DFT results

According to r²SCAN with HSE06 band edges, a lead atom occupying a zinc lattice site in indium gallium zinc oxide in R3m, rhombohedral (remark: further charges may be stable) has a no-phonon line energy for hole trapping by the defect in charge state +1 of 1.90 eV, a reorganisation energy λ for hole capture by a centre of charge +1 of 0.87 eV, an average phonon energy for hole capture in charge state +1 of 59 meV, a lower-bound estimate of the Huang–Rhys parameter S for hole trapping in charge state +1 of 14.6, a classical energy barrier for hole capture by multiphonon emission at charge +1 of 0.31 eV and a free-to-bound emission peak (radiative hole capture, initial q = +1) of 1.03 eV.
According to r²SCAN with HSE06 band edges, an interstitial copper atom in B-tantalum(V) oxide (remark: further charges may be stable) has a no-phonon line energy for hole trapping by the defect in charge state +1 of 2.39 eV, a reorganisation energy λ for hole capture by a centre of charge +1 of 1.06 eV, an average phonon energy for hole capture in charge state +1 of 42 meV, a lower-bound estimate of the Huang–Rhys parameter S for hole trapping in charge state +1 of 25.5, a classical energy barrier for hole capture by multiphonon emission at charge +1 of 0.42 eV and a free-to-bound emission peak (radiative hole capture, initial q = +1) of 1.33 eV.
According to r²SCAN with HSE06 band edges, the oxygen vacancy in Sr2HfO4 in I4_1/acd, tetragonal (Wyckoff 16d, x = 0, y = 0.25, z = 0.29) (remark: further charges may be stable; The perfect crystal gains by a distortion that a defect or a carrier set off in another calculation, so it is probably unstable at 0 K, and these numbers are for the undistorted form) has a no-phonon line energy for hole trapping by the defect in charge state +1 of 3.24 eV, a reorganisation energy λ for hole capture by a centre of charge +1 of 0.97 eV, an average phonon energy for hole capture in charge state +1 of 47 meV, a lower-bound estimate of the Huang–Rhys parameter S for hole trapping in charge state +1 of 20.7, a classical energy barrier for hole capture by multiphonon emission at charge +1 of 1.33 eV and a free-to-bound emission peak (radiative hole capture, initial q = +1) of 2.27 eV.
At the r²SCAN with HSE06 band edges level, an interstitial hydrogen atom in AlWO4 in C2/m, monoclinic (remark: further charges may be stable) shows a no-phonon line energy for hole trapping by the defect in charge state 0 of 1.59 eV, a reorganisation energy λ for hole capture by a centre of charge 0 of 0.71 eV, an average phonon energy for hole capture in charge state 0 of 87 meV, a lower-bound estimate of the Huang–Rhys parameter S for hole trapping in charge state 0 of 8.2, a classical energy barrier for hole capture by multiphonon emission at charge 0 of 0.27 eV and a free-to-bound emission peak (radiative hole capture, initial q = 0) of 0.87 eV.